According to first-order quasi-harmonic phonons in HSE06 (with r2SCAN's k-mesh correction), GaSiPN4 (Cc) has a Reuss bulk modulus at 300 K by HSE06 of 214.3 GPa, a mean linear thermal expansion from 300 to 1000 K by HSE06 of 3.0 10⁻⁶/K, a mean linear thermal expansion at 300 K by HSE06 of 1.5 10⁻⁶/K, a mean Grüneisen parameter at 300 K by HSE06 of 0.46, a heat capacity at constant pressure at 300 K by HSE06 of 99.4 J/(mol K) and a thermal pressure coefficient at 300 K by HSE06 of 0.98 MPa/K.
At the first-order quasi-harmonic phonons in HSE06 (with r2SCAN's k-mesh correction) level, defect chalcopyrite zinc aluminum telluride (ZnAl2Te4) shows a Reuss bulk modulus at 300 K by HSE06 of 31.3 GPa, a mean linear thermal expansion at 300 K by HSE06 of 8.7 10⁻⁶/K, a mean Grüneisen parameter at 300 K by HSE06 of 0.67, a heat capacity at constant pressure at 300 K by HSE06 of 164.5 J/(mol K), a thermal pressure coefficient at 300 K by HSE06 of 0.83 MPa/K and a volume at 300 K with vibrations by HSE06 of 31.38 Å³ per atom.
According to first-order quasi-harmonic phonons in HSE06 (with r2SCAN's k-mesh correction), GaAl4Sb5 (Imm2) has a Reuss bulk modulus at 300 K by HSE06 of 54.7 GPa, a mean Grüneisen parameter at 300 K by HSE06 of 0.52, a heat capacity at constant pressure at 300 K by HSE06 of 229 J/(mol K), a thermal pressure coefficient at 300 K by HSE06 of 0.68 MPa/K, a volume at 300 K with vibrations by HSE06 of 29.46 Å³ per atom and a share of the positive part of the expansion at 300 K that modes with a negative Grüneisen parameter cancel, by HSE06 of 34 %.
At the first-order quasi-harmonic phonons in HSE06 (with r2SCAN's k-mesh correction) level, Ca3GaAs3 (Pnma) shows a Reuss bulk modulus at 300 K by HSE06 of 45.0 GPa, a mean linear thermal expansion from 300 to 1000 K by HSE06 of 15.3 10⁻⁶/K, a mean linear thermal expansion at 300 K by HSE06 of 14.8 10⁻⁶/K, a mean Grüneisen parameter at 300 K by HSE06 of 1.31, a heat capacity at constant pressure at 300 K by HSE06 of 168.7 J/(mol K) and a thermal pressure coefficient at 300 K by HSE06 of 2.08 MPa/K.
At the first-order quasi-harmonic phonons in HSE06 (with r2SCAN's k-mesh correction) level, GaAl2N3 (Cm) shows a Reuss bulk modulus at 300 K by HSE06 of 202.6 GPa, a mean linear thermal expansion from 300 to 1000 K by HSE06 of 4.9 10⁻⁶/K, a mean linear thermal expansion at 300 K by HSE06 of 3.2 10⁻⁶/K, a mean Grüneisen parameter at 300 K by HSE06 of 0.79, a heat capacity at constant pressure at 300 K by HSE06 of 95.4 J/(mol K) and a thermal pressure coefficient at 300 K by HSE06 of 1.93 MPa/K.